At the rVV10 level, CH3GeNO in Pnma (6 GPa) shows an electron effective mass of 0.65 m_e. At the r2SCAN+rVV10 level, Cs2Rb2TeSe in P4mm shows an electron effective mass of 0.34 m_e. According to r2SCAN+rVV10, KSbSn in P63mc has an electron effective mass of 0.27 m_e. According to rVV10, C10H10Cl4N2Pt in C2/m has an electron effective mass of 2.69 m_e. According to r2SCAN+rVV10, CrPS3 in Pnma has an electron effective mass of 0.47 m_e. At the r²SCAN level, O9Pu2Rb3Sr in Cm shows an electron effective mass of 8.80 m_e. According to optPBE-vdW, ordered Mg0.5Cd0.5Se0.75S0.25 in P1 has an electron effective mass of 0.14 m_e. At the r2SCAN+U level, FeGeNi2O6 in P1 shows an electron effective mass of 3.40 m_e. According to r2SCAN+rVV10, Au6Cs3RbS5 in P31m has an electron effective mass of 0.77 m_e. At the PBEsol level, As2Au3CsKRb in R-3m (2:2 superlattice) shows an electron effective mass of 0.23 m_e. At the r²SCAN level, CrKS4Zr in Pm shows an electron effective mass of 0.89 m_e. At the r²SCAN level, sodium antimonite (NaSbO2) in C2/c shows an electron effective mass of 0.42 m_e. According to r2SCAN+D3(BJ)-ATM, strontium orthosilicate (Sr2SiO4) in Fddd has an electron effective mass of 0.43 m_e. At the WC level, KInF3 in R3 (remark: doubtful) shows an electron effective mass of 0.71 m_e. At the r²SCAN level, AuBr6Ta in R-3 (4 GPa) shows an electron effective mass of 0.89 m_e. At the r2SCAN+D3(BJ) level, a 2D sheet of Hf2S8SnZr in C2/m (number of layers: 2) shows an electron effective mass of 0.38 m_e.